Simulation summary

Zn17In2 (R-3m) by DFT (r2SCAN) -> volume-normalized absorption cross section of a small nanosphere in water (400–700 nm) 4.2 μm²/μm³, volume-normalized absorption cross section of a small nanosphere in water (700–1350 nm) 1.2 μm²/μm³
orthorhombic Mo<sub>5</sub>Cr (Cmmm) by DFT (r2SCAN) -> volume-normalized absorption cross section of a small nanosphere in water (400–700 nm) 8.9 μm²/μm³, volume-normalized absorption cross section of a small nanosphere in water (700–1350 nm) 3.6 μm²/μm³
trigonal BaLaNi<sub>2</sub>P<sub>2</sub> (P-3m1) by DFT (r2SCAN) -> volume-normalized absorption cross section of a small nanosphere in water (400–700 nm) 22 μm²/μm³, volume-normalized absorption cross section of a small nanosphere in water (700–1350 nm) 8.5 μm²/μm³
monoclinic Cu<sub>2</sub>Zn<sub>3</sub>Ga (C2/m) by DFT (r2SCAN) -> volume-normalized absorption cross section of a small nanosphere in water (400–700 nm) 11 μm²/μm³, volume-normalized absorption cross section of a small nanosphere in water (700–1350 nm) 3.8 μm²/μm³
tetragonal NiCu<sub>6</sub>Au (P4/mmm) by DFT (r2SCAN) -> volume-normalized absorption cross section of a small nanosphere in water (400–700 nm) 21 μm²/μm³, volume-normalized absorption cross section of a small nanosphere in water (700–1350 nm) 3.3 μm²/μm³
orthorhombic LaY<sub>2</sub>Ga<sub>4</sub> (Immm) by DFT (r2SCAN) -> volume-normalized absorption cross section of a small nanosphere in water (400–700 nm) 16 μm²/μm³, volume-normalized absorption cross section of a small nanosphere in water (700–1350 nm) 6.1 μm²/μm³
CaCo2Zn (R3m) by DFT (r2SCAN) -> volume-normalized absorption cross section of a small nanosphere in water (400–700 nm) 16 μm²/μm³, volume-normalized absorption cross section of a small nanosphere in water (700–1350 nm) 6.6 μm²/μm³
tetragonal YbPd<sub>2</sub>As<sub>2</sub> (I4/mmm) by DFT (r2SCAN) -> volume-normalized absorption cross section of a small nanosphere in water (400–700 nm) 19 μm²/μm³, volume-normalized absorption cross section of a small nanosphere in water (700–1350 nm) 9.1 μm²/μm³
Ta2MnCo (Fm-3m) by DFT (r2SCAN) -> volume-normalized absorption cross section of a small nanosphere in water (400–700 nm) 7.7 μm²/μm³, volume-normalized absorption cross section of a small nanosphere in water (700–1350 nm) 4.5 μm²/μm³
monoclinic LaMg<sub>3</sub>Ag<sub>2</sub> (C2/m) by DFT (r2SCAN) -> volume-normalized absorption cross section of a small nanosphere in water (400–700 nm) 25 μm²/μm³, volume-normalized absorption cross section of a small nanosphere in water (700–1350 nm) 4.4 μm²/μm³
monoclinic ordered HfTa<sub>0.5</sub>Nb<sub>0.5</sub>C<sub>2</sub> (P2/m) by DFT (r2SCAN) -> volume-normalized absorption cross section of a small nanosphere in water (400–700 nm) 14 μm²/μm³, volume-normalized absorption cross section of a small nanosphere in water (700–1350 nm) 12 μm²/μm³
tetragonal TbZnSn<sub>2</sub> (P4/nmm) by DFT (r2SCAN) -> volume-normalized absorption cross section of a small nanosphere in water (400–700 nm) 11 μm²/μm³, volume-normalized absorption cross section of a small nanosphere in water (700–1350 nm) 6.2 μm²/μm³